First-principles data

Formula, Space group, Functional, Remark, Result
orthorhombic CrPRu, "Pnma, orthorhombic", DFT (r2SCAN), -, unit cell volume 160.2 Å³; number of formula units Z 4
Sn2PbGe8Si3, Cm, DFT (PBE), -, unit cell volume (28 atoms) 722.4 Å³
monoclinic BiIn3Sn, "P21/m, monoclinic", MACE-MPA-0 (machine-learned potential), doubtful: it relaxed to a cell whose proportions differ from the given one's by over 8%, unit cell volume 287.7 Å³; number of atoms in the cell 10
tetragonal F3Li2Na, "I4/mmm, tetragonal", r2SCAN-L, -, unit cell volume (12 atoms) 123.7 Å³
chalcopyrite cadmium germanium arsenide, "I-42d, tetragonal", DFT (r2SCAN), -, unit cell volume (Z = 4) 404.9 Å³
tetragonal Co3Nb2NiSi4, "P-4m2, tetragonal", DFT (PBEsol), -, unit cell volume 125.3 Å³; number of formula units Z 1
orthorhombic CaSe4Sn2, "Cmcm, orthorhombic", r2SCAN+rVV10, -, unit cell volume (28 atoms) 726.3 Å³
orthorhombic CLa4SSe, "Imma, orthorhombic", DFT (r2SCAN), -, unit cell volume (Z = 4) 819.2 Å³